We ran DFT-r2SCAN on monoclinic PdSr2Si2 in C2/m, no. 12 and found that its B0 is 54 GPa.

We ran r²SCAN+rVV10 with HSE06 band edges on the point defect Te_i in cubic HgMg3Te4 in P-43m, no. 215 (in the growth that favours it most) and found that its E_form at the VBM (q = +4) is 1.31 eV, its E_form at the VBM (q = +3) is 1.08 eV, its E_form at the VBM (q = +2) is 0.93 eV, its E_form at the VBM (q = +1) is 1.05 eV, its E_form at the VBM (q = 0) is 1.69 eV and its E_form at the VBM (q = -1) is 4.26 eV.

When tetragonal Rh3Si in P4/mmm, no. 123 is calculated with DFT (LDA) (remark: doubtful), the ΔHf is -0.41 eV per atom.

When a randomly mixed alloy of In2Si0.2Ge1.8O7 in C2/m, no. 12 is calculated with DFT-r2SCAN, the alloy mixing energy E_mix is 0.9 meV/atom, the mixing enthalpy interaction parameter is 0.057 eV per shared site, the theoretical density is 5.62 g cm⁻³ and the relative volume deviation from Vegard's law is -0.2 %.

We ran DFT-r2SCAN on CrPt5 in Cmmm and found that its net spin moment is 0.00 μB per atom.

When Sc4Co2NiIr in R-3m is calculated with DFT-r2SCAN, the resistivity–mean free path product along the worst axis is 16.2 ×10⁻¹⁶ Ω m² and the charge-current spin polarization Pj is 59 %.

When Sc6RhSe2 in P-62m is calculated with DFT-r2SCAN, the magnetization is 0.053 T and the spin polarisation P(EF) is -7 %.

We ran DFT-HSE06 on monoclinic ZnBeNaAs2 in C2/m, no. 12 and found that its calculated minimum direct energy gap is 1.18 eV and its bandgap calculated with spin–orbit coupling (SOC) is 0.78 eV.

When Co-B-P metallic glass (23 at.% B and 11 at.% P, balance Co) is calculated with DFT-r2SCAN (remark: a learned potential made the glass), the mass per unit volume is 7.75 g cm⁻³.

We ran r²SCAN+rVV10 on monoclinic C12H8N4Nd2O14 in C2/c, no. 15 (remark: 4f levels left out) and found that its convex hull distance ΔE_hull is 116 meV/atom and its theoretical density is 2.60 g cm⁻³.

When hexagonal Tc2N in P63/mmc, no. 194 is calculated with DFT-r2SCAN, the ΔHf is -0.21 eV per atom.

We ran r²SCAN + SOC on monoclinic Li2Ge3Br8 in C2/m, no. 12 and found that its Eg (r2SCAN+SOC) is 2.78 eV.